Calculated properties

[r²SCAN+D3(BJ)] WSSe in R3m: unit cell volume (hexagonal axes) = 172.9 Å³, number of formula units Z = 3
[GGA-PBEsol] double perovskite dicesium sodium yttrium hexachloride: unit cell volume (Z = 4) = 1204 Å³
[GGA-PBEsol] Hf4RuN4 in I4/m: unit cell volume (18 atoms) = 217.4 Å³
[r²SCAN] WMnCoIr in Pmmm: volume of the conventional unit cell = 52.56 Å³, number of atoms in the cell = 4
[PBE+D3(BJ)] ZrPbPBr in Pmn21: cell volume V = 196.7 Å³, number of atoms in the cell = 8
[GGA-PBEsol] TlCuO2 in P63/mmc: unit-cell volume = 122.3 Å³, number of formula units Z = 2
[GGA-PBEsol] Ba3La8AuF32 in Cm: unit-cell volume (88 atoms) = 1363 Å³
[r²SCAN] Ag2In2GeSe6 in Cc: conventional cell volume = 1183 Å³, number of formula units Z = 4
[r²SCAN] CrCo2NiN in P4/mmm (remark: doubtful): volume of the unit cell (5 atoms) = 52.53 Å³, volume per atom = 10.51 Å³
[r²SCAN] Ba4CaAu2O8 in I4/mmm: cell volume (30 atoms) = 501.0 Å³, volume per atom = 16.70 Å³
[r²SCAN] Mo2RuB2 in P4/mnc: unit cell volume (20 atoms) = 219.8 Å³
[GGA-PBEsol] Ba2SrAu in Amm2: volume of the conventional unit cell (8 atoms) = 359.9 Å³
[PET-OMAD-S (machine-learned potential)] TiAgSi2 in P4/nmm: unit cell volume = 118.7 Å³, number of atoms in the cell = 8
[PET-OMAD-S (machine-learned potential)] Al6N3As2P in P31m: unit-cell volume = 187.3 Å³, number of atoms in the cell = 12
[SevenNet-l3i5+D3(BJ) (machine-learned potential)] Li5AgO4 in C2/m: volume of the unit cell (Z = 2) = 202.7 Å³, volume per atom = 10.14 Å³
[PET-OMAD-S (machine-learned potential)] Pt7Si in Fm-3m: cell volume V = 471.4 Å³, number of atoms in the cell = 32
[r²SCAN] K2Na3Cd5O5F5 in P4mm: volume of the unit cell = 276.0 Å³, number of formula units Z = 1
[r²SCAN] Fe2Co in P-3m1: unit-cell volume (Z = 2) = 68.52 Å³
[GGA-PBEsol] Rb2NiAs2 in Cmcm: volume of the unit cell = 561.3 Å³, number of formula units Z = 4, volume per atom = 28.07 Å³
[GGA-PBE] Ga4PSb2As in Pm: unit cell volume = 208.7 Å³, number of atoms in the cell = 8
[r²SCAN+rVV10] LiZn2AlTe4 in Pnma: cell volume V (32 atoms) = 926.7 Å³
[r²SCAN] RuRh8 in I4/mmm: volume of the unit cell = 246.4 Å³, number of formula units Z = 2, volume per atom = 13.69 Å³
[GGA-PBEsol] Cs2AuAsBr6 in Fm-3m: cell volume V (40 atoms) = 1260 Å³
[r²SCAN] Pu4ZrO10 in R-3m: conventional cell volume (hexagonal axes, 45 atoms) = 572.4 Å³
[PBE+U] CuCo5O8 in R-3m: unit cell volume (hexagonal axes) = 411.6 Å³, number of atoms in the cell = 42, volume per atom = 9.800 Å³
[r²SCAN+D3(BJ)] yttrium vanadate in I41/amd: unit cell volume = 316.7 Å³, number of formula units Z = 4
[SevenNet-l3i5 (machine-learned potential)] LiSr2CuO4 in P4/mmm: unit cell volume = 107.9 Å³, number of atoms in the cell = 8
[r²SCAN] Zn2AsI in I-42d: unit cell volume (Z = 4) = 436.8 Å³
[r²SCAN] Co2AuAl3 in P4/mmm: unit-cell volume (Z = 1) = 77.94 Å³, volume per atom = 12.99 Å³
[GGA-PBE] RuPtNi2Al8 in C2: cell volume V = 366.3 Å³, number of atoms in the cell = 24, volume per atom = 15.26 Å³
[DFT-LDA] NaBaYWO6 in F-43m: unit cell volume (40 atoms) = 553.8 Å³
[rev-vdW-DF2] ZrNb2N3 in P-3m1: unit cell volume (Z = 1) = 67.49 Å³